Calculated properties

Formula; Space group; System; Method; Result; measured
Sc3MoN4; P-1, no. 2; -; r²SCAN; "calculated density 5.47 g/cm³; E_hull (compound itself excluded from the hull) -17 meV per atom; cohesive energy per atom 6.40 eV per atom"; -
KBaTiNbO6; R3m, no. 160; -; r²SCAN; "calculated density 5.28 g/cm³; E_hull (compound itself excluded from the hull) 6 meV per atom; cohesive energy per atom 6.19 eV per atom"; -
NbTeSe; P3m1; -; vdW-DF3-opt2; "calculated density 6.81 g/cm³; E_hull (compound itself excluded from the hull) 41 meV per atom; density of states at the Fermi level 1.18 per eV per atom"; -
Na2TlW2Mo2O12; P42/nnm; -; r²SCAN; "calculated density 7.12 g/cm³; E_hull (compound itself excluded from the hull) 65 meV per atom; cohesive energy per atom 5.55 eV per atom; density of states at the Fermi level 0.19 per eV per atom"; -
Mg3TeO6; R-3; -; r²SCAN; "calculated density 4.47 g/cm³; E_hull (compound itself excluded from the hull) -49 meV per atom; cohesive energy per atom 4.78 eV per atom"; density = 4.45 g/cm³ (single crystal, X-ray density, X-ray diffraction)
L12 TaCo3; Pm-3m, no. 221; +0.75% biaxial strain in the (001) plane; r²SCAN; "calculated density 12.63 g/cm³; mean nearest-neighbour (NN) spacing 2.547 Å; min. Co–1NN distance 2.547 Å; distance from Co to its farthest first-shell neighbor 2.565 Å; lattice strain perpendicular to the (001) planes -0.686 %"; unstrained TaCo3 (α, Cu3Au type, Pm-3m): density = 12.25 g/cm³ (X-ray density, metastable phase, X-ray diffraction)
Ag2HgGeTeSe3; P1, no. 1; -; r²SCAN; "calculated density 6.43 g/cm³; E_hull (compound itself excluded from the hull) 19 meV per atom; cohesive energy per atom 2.71 eV per atom"; -
OsSn2; Cmce; -; r²SCANh; "calculated density 11.51 g/cm³; E_hull (compound itself excluded from the hull) 172 meV per atom"; -
reidite-type HfSiO4; -; -; r²SCAN; "calculated density 7.71 g/cm³; E_hull (compound itself excluded from the hull) 71 meV per atom; cohesive energy per atom 7.11 eV per atom"; density = 7.76 g/cm³ (scheelite type)
MgBePH; P3m1, no. 156; -; r²SCAN; "calculated density 2.245 g/cm³; mean nearest-neighbour (NN) spacing 1.807 Å; a-axis length 3.572 Å; c-axis lattice parameter 4.371 Å; average distance from the Mg site to its 3 nearest neighbors 2.146 Å"; -
LaPd3; P63/mmc, no. 194; -; r²SCAN; "calculated density 10.12 g/cm³; E_hull (compound itself excluded from the hull) 45 meV per atom; cohesive energy per atom 4.83 eV per atom; density of states at the Fermi level 0.29 per eV per atom"; -
Ba2BiSbSe5; Cmc21, no. 36; -; r²SCAN+rVV10; calculated density 5.95 g/cm³; -
NbSeS; R3m, no. 160; 4 + 4 superlattice; r²SCAN+D3(BJ); "calculated density 5.465 g/cm³; mean nearest-neighbour (NN) spacing 2.535 Å; a-axis length 3.393 Å; c-axis lattice parameter 74.58 Å; average distance from Se to its 3 nearest neighbors 2.585 Å; average distance from S to its 3 nearest neighbors 2.487 Å"; -
CaIn2P2; R-3m; -; r²SCAN; "calculated density 4.433 g/cm³; mean nearest-neighbour (NN) spacing 2.686 Å; a-axis length 4.054 Å; c-axis lattice parameter 26.19 Å; average distance from the Ca site to its 6 nearest neighbors 2.948 Å"; -
BiTiSiO5; P-1; -; r²SCAN+U+rVV10; "calculated density 5.96 g/cm³; E_hull (compound itself excluded from the hull) 99 meV per atom"; -
Ga3N2As; I-4m2; -; r²SCAN; "calculated density 5.935 g/cm³; mean nearest-neighbour (NN) spacing 2.068 Å; a-axis length 3.477 Å; c-axis lattice parameter 14.45 Å; average first-shell bond length around the Ga site 2.016 Å"; -